First-principles data

Sr5Bi2Te2S6 [P-3m1], for T = 300 K; r2SCAN+rVV10; v_median of heat carriers along the axis of largest κ 1.3 km s⁻¹; median relaxation time τ of the heat carriers in the direction of maximum thermal conductivity 12 ps
ordered Ba0.75Sr0.25S0.25Se0.75 [Pmmm]; PET-MAD-S 1.6 (machine-learned potential); transverse acoustic velocity vT in polycrystalline form 2.389 km s⁻¹; θD from elastic constants 243.0 K
P63/mmc Ru2B3(10-11) on Fm-3m SrSe(100); r2SCAN+rVV10 with HSE06 band edges (remark: this method failed a lab check: a barrier's change between two metals on one substrate); ΦBn 1.48 eV; ΦBp 1.46 eV
silicon diselenide (110) on orthorhombic cesium lead bromide (010); r2SCAN+rVV10 with HSE06 band edges; valence-band offset (SiSe2 minus CsPbBr3) -0.68 eV
Li3NdSb2 [P-3m1], conduction-band electrons; r2SCAN + SOC (remark: The undoped crystal's own electrons and holes change the coefficient by 10 μV/K or more up to 10²⁰ per cm³ at 300 K, up to 10²⁰ at 600 K and up to 10²⁰ at 900 K, and the second set's often at heavier doping and lower temperature too. Those values hang on the overlap, and on giving electrons and holes the same relaxation time. r2SCAN can close a real gap. In the DFT code and without spin-orbit coupling, HSE06 gives these bands a gap of 0.07 eV); maximum S²σ/τ at 300 K 8.6 ×10¹⁰ W/(m K² s); maximum S²σ/τ at 600 K 31 ×10¹⁰ W/(m K² s); maximum S²σ/τ at 900 K 59 ×10¹⁰ W/(m K² s)
Ba2Pd6GeTe [C2/m]; r²SCAN; 5d-projected local density of states at the Fermi level per eV per barium atom 0.25; 4d-projected local density of states at the Fermi level per eV per palladium atom 0.20; 4s-projected local density of states at the Fermi level per eV per germanium atom 0.029; 4p-projected local density of states at the Fermi level per eV per germanium atom 0.60; 5s-projected local density of states at the Fermi level per eV per tellurium atom 0.036; 5p-projected local density of states at the Fermi level per eV per tellurium atom 0.21
LiAgGa2Te4 [I-4], [110] axis strained uniaxially by +2.4%; PET-OMat-S (machine-learned potential); lowest zone-centre optic mode frequency (negative when imaginary) 36.56 1/cm
NbAu [Cmme]; r²SCAN; volume 17.7 A^3/atom
TlBiS2 [R-3m]; GGA-PBEsol; calculated VBM–CBM gap 0.17 eV [observed: band gap = 0.4 eV]
Fm-3m Ag(111) on Fm-3m Au(111); r2SCAN+rVV10; work of separation 2.48 J m-2; shortest interfacial contact distance 2.89 Å; work function of Ag minus that of Au -0.795 eV
RuIrGa2 [Fm-3m]; vdW-DF-C09; volume 13.7 A^3/atom
calcium(111)/Al-ended vanadium aluminum carbide (0001) interface; r2SCAN+rVV10; work of separation 1.79 J m-2; effective work of adhesion min(W_sep, 2γ_metal) 1.12 J m-2; Young's contact angle 0 °; equilibrium interface separation deq 2.58 Å